Calculated properties

* IrNi$_2$PtSc$_2$ (space group C2/c, #15): r²SCAN+rVV10 cell volume 359.7 Å³, number of formula units Z 4
* GaInPSb (space group Pmm2, #25): PBE+D3(BJ) volume of the unit cell 109.1 Å³, number of formula units Z 1
* BaCN2 (space group Immm): r²SCAN+rVV10 unit cell volume (8 atoms) 150.0 Å³, volume per atom 18.75 Å³
* BeCsSe$_3$U (space group Cmcm, #63): r²SCAN+rVV10 volume of the unit cell 723.6 Å³, number of formula units Z 4
* Hf$_3$SeTe$_5$ (space group P3m1, #156): rev-vdW-DF2 cell volume (9 atoms) 261.3 Å³
* CoCuO$_4$ (space group Cmmm, #65): PBEsol unit cell volume (Z = 2) 108.7 Å³
* Rh$_2$V$_3$ (space group I4/mmm, #139): r2SCAN unit cell volume (10 atoms) 136.8 Å³
* Pd$_3$Sc$_2$Ti (space group Cmmm, #65): HSE03 conventional cell volume 209.0 Å³, number of atoms in the cell 12
* Ca2Mg3FeAs4 (space group P3m1): r2SCAN conventional cell volume (10 atoms) 225.2 Å³
* BaSSe (space group Cc, #9): LDA unit cell volume (Z = 4) 351.3 Å³
* ordered Cs$_{1.5}$Rb$_{0.5}$TeO$_3$ (space group P$\bar{3}$m1, #164): r²SCAN+rVV10 cell volume 297.4 Å³, number of atoms in the cell 12
* La4Rh2Br3 (space group P-3m1): r²SCAN+D4 unit cell volume (9 atoms) 274.0 Å³, volume per atom 30.44 Å³
* MoAu3Ni (space group C2/c): PBEsol conventional cell volume 306.8 Å³, number of atoms in the cell 20, volume per atom 15.34 Å³
* AlInO$_3$ (space group Pm$\bar{3}$m, #221): r2SCAN conventional cell volume (5 atoms) 49.30 Å³, volume per atom 9.860 Å³
* ScSm2Ba3Li3O9 (space group Pnma): r²SCAN+rVV10 conventional cell volume (72 atoms) 971.3 Å³
* S$_5$SeZn$_6$ (space group C2/m, #12): PBEsol unit cell volume 389.2 Å³, number of formula units Z 2